| Formula | Space group | Functional | Result |
|---|---|---|---|
| manaksite (KNaMnSi₄O₁₀) | - | r2SCAN+U | nearest neighbours (Si–O) 1.58 Å; nearest neighbours (Mn–O) 2.08 Å; nearest neighbours (Na–O) 2.39 Å; nearest neighbours (K–O) 2.74 Å |
| SrLa₃Cu₂O₈ (strontium lanthanum copper oxide) | Amm2, #38 | r2SCAN | nearest neighbours (Cu–O) 1.88 Å; nearest neighbours (La–O) 2.28 Å; nearest neighbours (Sr–O) 2.53 Å |
| Cs₂LiYbI₆ (cesium lithium ytterbium iodide) | Fm3̄m, #225 | r2SCAN+rVV10 | nearest neighbours (Li–I) 2.92 Å; nearest neighbours (Yb–I) 2.98 Å; nearest neighbours (Cs–I) 4.18 Å |
| Bi4(BO3)4(O2) | P-1 | r2SCAN | nearest neighbours (O–O) 1.20 Å; nearest neighbours (B–O) 1.36 Å; nearest neighbours (Bi–O) 2.12 Å |
| Na₃Bi₂PuTe₆ (sodium bismuth plutonium telluride) | C2/m, #12 | r2SCAN+rVV10 | nearest neighbours (Bi–Te) 3.14 Å; nearest neighbours (Pu–Te) 3.15 Å; nearest neighbours (Na–Te) 3.20 Å |
| intermetallic Sc₄Co₂Ni | R3̄m, #166 | r2SCAN | nearest neighbours (Sc–Co) 2.64 Å; nearest neighbours (Sc–Ni) 2.71 Å |
| NaCuHf₂Se₅ (sodium copper hafnium selenide) | Cmcm, #63 | r2SCAN | nearest neighbours (Cu–Se) 2.40 Å; nearest neighbours (Hf–Se) 2.67 Å; nearest neighbours (Na–Se) 3.07 Å |
| Na₃Sc₂(BO₃)₃ | R3̄c, #167 | r2SCAN | nearest neighbours (B–O) 1.37 Å; nearest neighbours (Sc–O) 2.01 Å; nearest neighbours (Na–O) 2.43 Å |
| double perovskite K₂LiInF₆ | - | r2SCAN | nearest neighbours (Li–F) 2.03 Å; nearest neighbours (In–F) 2.07 Å; nearest neighbours (K–F) 2.90 Å |
| Ba2SrCaPd | P4/mmm | r2SCAN | nearest neighbours (Ca–Pd) 2.95 Å; nearest neighbours (Ba–Pd) 3.16 Å; nearest neighbours (Ba–Sr) 4.32 Å |
| TiNbO₄ (titanium niobium oxide) | Cmmm, #65 | r2SCAN+U | nearest neighbours (Ti–O) 1.99 Å; nearest neighbours (Nb–O) 2.00 Å |
| ordered Rb₀.₅Li₀.₅FeCl₃ | P1, #1 | r2SCAN+U+rVV10 | nearest neighbours (Fe–Cl) 2.30 Å; nearest neighbours (Li–Cl) 2.34 Å; nearest neighbours (Rb–Cl) 3.29 Å |